We ran r²SCAN on Ge3Si2O(PO4)6 in P-31c and found that its per-axis rms displacement of Ge atoms from equilibrium at 298 K is 0.065 angstrom, its per-axis rms displacement of Si atoms from equilibrium at 298 K is 0.065 angstrom, its per-axis rms displacement of P atoms from equilibrium at 298 K is 0.066 angstrom and its per-axis rms displacement of O atoms from equilibrium at 298 K is 0.098 angstrom. We ran r²SCAN on Ti5Rh4Zn in P4/mmm and found that its ρλ product along the least favorable axis is 21.2 ×10⁻¹⁶ Ω m². When intermetallic TbCuPb in P6_3mc, No. 186 is calculated with r²SCAN, the 5d-projected electron count per Tb site in the occupied bands is 2.2, the occupied Tb 5d band center relative to the Fermi level is -2.54 eV, the 3d-projected electron count per Cu site in the occupied bands is 9.7, the occupied Cu 3d band center relative to the Fermi level is -3.40 eV, the 6s-projected electron count per Pb site in the occupied bands is 1.5 and the occupied Pb 6s band center relative to the Fermi level is -9.47 eV. We ran r2SCAN+U on K2Cu(CO3)2 in Fdd2, No. 43 and found that its EFG tensor eigenvalue Vzz for K is 1.55 ×10²¹ V/m², its K quadrupolar asymmetry parameter ηQ is 0.62, its K quadrupolar coupling magnitude is 2.27 MHz, its frequency of the uppermost K NQR line is 1.20 MHz, its EFG tensor eigenvalue Vzz for Cu is -9.33 ×10²¹ V/m² and its Cu quadrupolar asymmetry parameter ηQ is 0.32. We ran r2SCAN+rVV10 on Ti(0001) on NdB6(111) and found that its ideal work of separation is 4.23 J m-2, its shortest film–substrate distance is 2.39 angstrom and its work function of Ti minus that of NdB6 is 0.586 eV. We ran r²SCAN on intermetallic Sr3Pd6In2 in Im-3m, No. 229 and found that its ε1 at 633 nm is -5.9 and its optical dielectric constant (imaginary part, 633 nm) is 13. We ran r²SCAN on intermetallic Ba3Sn2 in P4_32_12, No. 96 (at a temperature of 300 K) and found that its phononic part of the thermal conductivity for heat flow along the crystallographic a axis is 0.72 W/(m·K), its κL,b is 0.72 W/(m·K) and its lattice thermal conductivity κl in the c direction is 0.70 W/(m·K). When In2GaAlP3Bi in Cm is calculated with r²SCAN (remark: doubtful: the gap is so narrow that the bands may be inverted), the electron band mass is 0.07 m_0. When Na3Mo(PO4)2 in P-3m1, No. 164 is calculated with r2SCAN+U, the E_form is -2.40 eV/atom. We ran GGA-PBEsol on intermetallic MgHfAg4 in Cmmm, No. 65 (at 1.5 GPa) and found that its V/N is 17.3 A^3/atom. When amorphous Si18Ge13Se47Te22 is calculated with r2SCAN+rVV10 (remark: a learned potential made the glass; this method failed its lab check; its conductivities tend to be low), the harmonic (Allen-Feldman) thermal conductivity at 600 K is 0.141 W/(m·K). We ran r²SCAN on Zr6RhSe2 in P-62m and found that its CIELAB lightness L* is 81, its a* coordinate in CIELAB color space is 1, its colour coordinate b* is 3 and its CIELAB chroma C* is 3. We ran r²SCAN on Sr3In3Al in C2/m and found that its 5s-projected electron count per In site in the occupied bands is 1.4, its occupied In 5s band center relative to the Fermi level is -5.29 eV, its 5p-projected electron count per In site in the occupied bands is 2.7, its occupied In 5p band center relative to the Fermi level is -1.54 eV, its 3p-projected electron count per Al site in the occupied bands is 2.5 and its occupied Al 3p band center relative to the Fermi level is -2.34 eV. When intermetallic Au7Zn2Ga2 (010) in Imm2, No. 44 (film 6.2 angstroms in thickness) is calculated with GGA-PBEsol, the surface energy γ is 0.75 J m-2. When Zn2P2Se6 in R-3, No. 148 is calculated with r2SCAN + spin-orbit coupling, the a-axis electrical conductivity per relaxation time σ/τ of the undoped material at 900 K is 0.00036 ×10¹⁸ per Ω m s and the intrinsic c-axis conductivity per unit relaxation time (σc/τ) at T = 900 K is 5.6e-05 ×10¹⁸ per Ω m s. When cesium copper osmium bromide (CsCuOsBr6) in P312, No. 149 is calculated with r2SCAN+rVV10, the distance to the convex hull is 116 meV atom⁻¹, the cohesive energy per atom is 3.11 eV/atom, the theoretical density is 4.73 g/cm3 and the heat of formation with spin-orbit effects included is -0.631 eV/atom.